Computed values

DFT-r2SCAN predicts that Y7Cu2P3S5 (P3m1) has a total spin moment of 0.00 μB per formula unit.

DFT-r2SCAN gives Sr8NiSn (P-6m2) a total spin moment of 0.01 μB per formula unit.

r²SCAN+rVV10 predicts that LiAgIn2Se4 (Pmn21) has a total spin moment of 0.00 μB per formula unit.

DFT-PBEsol gives Rb2MnBr4 (I4/mmm) (remark: not the ground state) a total spin moment of 5.00 μB per formula unit.

DFT-r2SCAN gives SrLaC4 (P2/c) a total spin moment of 0.00 μB per formula unit.

DFT-r2SCAN gives NpAsSe (P21/m) a total spin moment of 0.00 μB per formula unit.

r²SCAN+rVV10 gives YIn3Cl6 (P21) a total spin moment of 0.00 μB per formula unit.

DFT-PBEsol gives CoPt8 (I4/mmm) a total spin moment of 3.88 μB per formula unit.

LAK gives GdY2Fe9 (R3m) (remark: another spin order may be lower) a total spin moment of 26.72 μB per formula unit.

r²SCAN+U predicts that LiFe2SbO6 (Pnn2) has a total spin moment of 0.00 μB per formula unit.

DFT (LDA) gives MgTc (Pm-3m) a total spin moment of 0.00 μB per formula unit.

DFT-r2SCAN predicts that K2TeO4 (P21/c) has a total spin moment of 0.00 μB per formula unit.

r²SCAN+rVV10 predicts that TlBi (P63/mmc) has a total spin moment of 0.00 μB per formula unit.

DFT-r2SCAN gives V2Fe4ZnSi (P4/mmm) a total spin moment of 0.00 μB per formula unit.

DFT-r2SCAN gives RbInO (C2/m) a total spin moment of 0.00 μB per formula unit.

DFT-r2SCAN predicts that Cr6FeNi5 (Immm) (remark: another spin order may be lower) has a total spin moment of 21.60 μB per formula unit.

r²SCAN+rVV10 predicts that MoB2O6 (P21) has a total spin moment of 0.00 μB per formula unit.

WC gives BaV2SnO6 (P4/mmm) (remark: another spin order may be lower) a total spin moment of 0.77 μB per formula unit.

DFT-HSE06 predicts that RbLa3Au2O6 (R-3m) has a total spin moment of 0.00 μB per formula unit.

r²SCAN+rVV10 predicts that Ti4TaN4 (I4/m) has a total spin moment of 0.00 μB per formula unit.

DFT-r2SCAN gives NaPdVO4 (P4122) a total spin moment of 0.00 μB per formula unit.

DFT-r2SCAN gives GdFeSi (P4/nmm) a total spin moment of 5.39 μB per formula unit.

DFT-r2SCAN predicts that SrCaRh3O8 (R3m) (remark: another spin order may be lower) has a total spin moment of 0.97 μB per formula unit.

DFT-r2SCAN predicts that Fe6CoPd5 (Immm) has a total spin moment of 22.05 μB per formula unit.

DFT-r2SCAN predicts that UIn3 (I4/mmm) has a total spin moment of 0.00 μB per formula unit.

DFT-r2SCAN predicts that Li6BeAlSi (P-6m2) has a total spin moment of 0.00 μB per formula unit.

DFT-r2SCAN gives BaSr2PbTe4 (Cmmm) a total spin moment of 0.00 μB per formula unit.

DFT-PBEsol predicts that Fe5Ni5Si6 (Amm2) has a total spin moment of 0.00 μB per formula unit.

vdW-DF2 predicts that MnAlF5 (Immm) (remark: other calculations of this phase find no net moment) has a total spin moment of 5.00 μB per formula unit.

DFT-r2SCAN predicts that rhombohedral double perovskite Sr2CrOsO6 has a total spin moment of 0.00 μB per formula unit.

DFT-PBE predicts that Cs2TiSe3 (C2/m) has a total spin moment of 0.00 μB per formula unit.

DFT-PBE predicts that TiTaRuCo (P4mm) (remark: another spin order may be lower) has a total spin moment of 1.57 μB per formula unit.